First-principles data

MnThSe3 [Cmcm] | r²SCAN | F_vib(50 K) 22 meV per atom | F_vib(100 K) 17 meV per atom | F_vib(200 K) -8 meV per atom | F_vib(298 K) -44 meV per atom | F_vib(600 K) -200 meV per atom | F_vib(1000 K) -466 meV per atom
TiPtGe(100)/tetragonal ZrO2(001) heterostructure | r2SCAN+rVV10 with HSE06 band edges | valence band offset (TiPtGe relative to ZrO2) 4.50 eV | conduction band offset (TiPtGe relative to ZrO2) 0.314 eV